When Hg2Mg5S7 [I-4m2] is calculated with r²SCAN, the volume of the unit cell (28 atoms) is 660.9 Å³ and the volume per atom is 23.60 Å³.
When scacchite (MnCl2) [R-3m] is calculated with GGA-PBEsol, the cell volume V (hexagonal axes, Z = 3) is 212.1 Å³.
When Ni4MnGe3 [Im-3m] is calculated with optB86b-vdW (remark: not the ground state), the unit cell volume (Z = 2) is 196.8 Å³ and the volume per atom is 12.30 Å³.
When Mg10CdPb [P-62m] is calculated with GGA-PBEsol, the volume of the unit cell is 270.3 Å³ and the number of formula units Z is 1.
When BaRuF5 [P21/c] is calculated with r²SCAN, the volume of the unit cell (Z = 4) is 399.3 Å³ and the volume per atom is 14.26 Å³.
When Y3CuZnAg [I4/mmm] is calculated with r²SCAN, the volume of the conventional unit cell is 538.6 Å³ and the number of formula units Z is 4.
We ran r²SCAN+U on Li4Ni3Sn3Nb2O16 [Cm] and found that its volume of the unit cell is 618.2 Å³, its number of formula units Z is 2 and its volume per atom is 11.04 Å³.
When FePt4 [I4/m] is calculated with EAM (force field), the cell volume is 141.1 Å³ and the number of atoms in the cell is 10.
We ran r²SCAN on hexagonal CoNiP [P-62m] and found that its volume of the unit cell (9 atoms) is 95.22 Å³.
We ran GGA-PBEsol on NaAuS [P63/mmc] and found that its unit cell volume is 123.6 Å³ and its number of formula units Z is 2.
We ran BEEF-vdW on Rb2AgVS4 [Fddd] and found that its volume of the conventional unit cell is 1944 Å³ and its number of formula units Z is 8.
When Ba2BeP2 [Pmmn] is calculated with r²SCAN+rVV10, the cell volume V is 269.1 Å³ and the number of atoms in the cell is 10.
We ran DFT-LDA on Cs2PbSnBr6 [Fm-3m] and found that its volume of the unit cell (40 atoms) is 1507 Å³ and its volume per atom is 37.67 Å³.
When T′-La2CuO4 is calculated with GGA-PBEsol, the unit cell volume (14 atoms) is 196.5 Å³.
When NiCu2 [C2/m] is calculated with SevenNet-0 (machine-learned potential), the volume of the unit cell (12 atoms) is 137.5 Å³ and the volume per atom is 11.45 Å³.
We ran GGA-PBEsol on Zn2In [Cmcm] (remark: doubtful) and found that its volume of the unit cell (12 atoms) is 215.0 Å³.
When cubic double perovskite Cs2InBiBr6 is calculated with r²SCAN, the volume of the unit cell (40 atoms) is 1646 Å³.
When Co2Al2Ge [P-3m1] is calculated with r²SCAN, the unit cell volume (Z = 1) is 66.10 Å³.
We ran PET-MAD-S 1.6 (machine-learned potential) on SrPtAs [P-6m2] and found that its cell volume V is 71.34 Å³, its number of formula units Z is 1 and its volume per atom is 23.78 Å³.
When Eu3Ta2O8 [I41/a] is calculated with r²SCAN, the cell volume (104 atoms) is 1475 Å³.
We ran r²SCAN+D3(BJ) on CaHfO3 [R-3] and found that its unit cell volume (hexagonal axes) is 401.0 Å³ and its number of formula units Z is 6.
We ran rev-vdW-DF2 on Cd6Zn2SSe7 [P3m1] and found that its unit cell volume (16 atoms) is 442.2 Å³.
We ran r²SCAN on NaSnH [P21/m] and found that its volume of the unit cell is 129.9 Å³, its number of atoms in the cell is 6 and its volume per atom is 21.64 Å³.
We ran GGA-PBEsol on Pt6Ir4AlCo [Amm2] (remark: not the ground state) and found that its unit cell volume (Z = 2) is 341.8 Å³.
We ran r²SCAN on MnSi2 [P6422] and found that its unit cell volume (9 atoms) is 103.2 Å³.
We ran PET-OMAD-S+D3(BJ) (machine-learned potential) on Na2LiCa6N3Te3 [C2/m] and found that its unit cell volume (30 atoms) is 597.6 Å³.
When Li2FeCrO4 [Imma] is calculated with r²SCAN+U, the volume of the conventional unit cell is 285.1 Å³ and the number of formula units Z is 4.
When S [P3121] is calculated with PBE+D3(BJ), the unit-cell volume (3 atoms) is 71.51 Å³.
When LaGeTaO6 [P-31c] is calculated with r²SCAN, the unit cell volume is 238.4 Å³, the number of atoms in the cell is 18 and the volume per atom is 13.24 Å³.
When quaternary Heusler RuFeCoSi is calculated with DFT-LDA, the cell volume V is 181.7 Å³ and the number of formula units Z is 4.
We ran r²SCAN on SrMgIn [P-62m] and found that its unit-cell volume (9 atoms) is 276.2 Å³ and its volume per atom is 30.69 Å³.
When BaRh2Ge2 [P21/c] is calculated with r²SCAN, the unit cell volume (Z = 4) is 436.2 Å³ and the volume per atom is 21.81 Å³.